First-principles data

Ag2Cu3CoSn2 (Pm) by DFT-r2SCAN → formation energy 0.17 eV per atom
CsSnF2Br (Cm) by SOGGA → formation energy -2.08 eV per atom
K(HF)(H2PO4) (P2_1/c) by DFT-r2SCAN → formation energy -1.93 eV per atom
CaCuCrSe3 (P2_1/m) by DFT-r2SCAN → formation energy -1.12 eV per atom
Ti4S7Te (R3m) by DFT-r2SCAN → formation energy -1.42 eV per atom
Ti4Al (Imma) by DFT-r2SCAN → formation energy -0.19 eV per atom
SrCa3Ga2 (Pmc2_1) by DFT-r2SCAN → formation energy -0.36 eV per atom
Tl3Cu2SnBr9 (P-3m1) by r²SCAN+rVV10 → formation energy -0.72 eV per atom
beta-sodium ferrite by PBE0 → formation energy -1.81 eV per atom [experiment: formation enthalpy = -698.3 kJ/mol (orthorhombic, 298 K)]
AgNiCo4S8 (F-43m) by DFT-r2SCAN → formation energy -0.46 eV per atom
Mg2Cd3TeS4 (I-4m2) by r²SCAN+rVV10 → formation energy -1.05 eV per atom
Cu2HfSn (P6_3/mmc) by DFT-r2SCAN → formation energy -0.22 eV per atom
Mo2STe3 (Pm) by optPBE-vdW (remark: doubtful: it includes the strain energy of another functional's geometry) → formation energy -0.40 eV per atom
ZnSc4Hf(AsO4)6 (Imm2) by DFT-r2SCAN → formation energy -2.31 eV per atom
NiRh3Zn2 (Cmmm) by DFT-r2SCAN → formation energy -0.26 eV per atom
ZrRuI6 (P31m) by TM (remark: doubtful: it includes the strain energy of another functional's geometry) → formation energy -0.89 eV per atom